Simulation summary

HSEsol gives VZnMgBiO₆ (#40) a cell volume of 518.0 Å³ and a number of formula units Z of 4.
r2SCAN+rVV10 gives β-sodium disulfide a unit cell volume of 172.2 Å³ and a number of atoms in the cell of 8.
DFT-PBE gives K₂IF (#123) a unit-cell volume of 146.4 Å³ and a number of formula units Z of 1.
r2SCAN+rVV10 gives Na18Mg18RhSnBi16 (P4mm) a cell volume (Z = 1) of 1510 Å³.
DFT-r2SCAN predicts that GaAu₂MgCa (#119) has a unit cell volume (10 atoms) of 210.8 Å³.
PBE+D3(BJ) predicts that AlPd₃Ti₂Cl₂ (#119) has a cell volume (Z = 2) of 293.0 Å³ and a volume per atom of 18.31 Å³.
rVV10 predicts that CaFeSi2O6 (C2/c) has a cell volume of 456.0 Å³ and a number of atoms in the cell of 40.
DFT-r2SCAN predicts that Co4AlGe3 (R3) has a cell volume V (hexagonal axes, Z = 3) of 291.4 Å³.
DFT-r2SCAN gives SnNi₂Ge (#31) a conventional cell volume (8 atoms) of 119.4 Å³ and a volume per atom of 14.92 Å³.
DFT-PBE gives AuAgIn6 (R-3m) a volume of the unit cell (hexagonal axes, 24 atoms) of 601.7 Å³.
rigid-ion Morse (force field) predicts that ZnMnO₂ (#187) (remark: not the ground state) has a volume of the conventional unit cell (Z = 1) of 47.41 Å³.
PET-OMat-S (machine-learned potential) gives NiCoCaGe₂ (#119) a volume of the unit cell (Z = 2) of 165.5 Å³.
r2SCAN+rVV10 predicts that VAgK₂Se₄ (#70) has a unit cell volume (Z = 8) of 1790 Å³.
DFT-r2SCAN gives ZrCoO₃ (#148) a unit cell volume (hexagonal axes, Z = 6) of 347.0 Å³ and a volume per atom of 11.57 Å³.
DFT-r2SCAN predicts that LiPbNpO5 (C2/c) has a volume of the unit cell of 491.8 Å³, a number of formula units Z of 4 and a volume per atom of 15.37 Å³.
DFT-PBEsol gives Y₃As₂Bi (#164) a cell volume (6 atoms) of 154.5 Å³.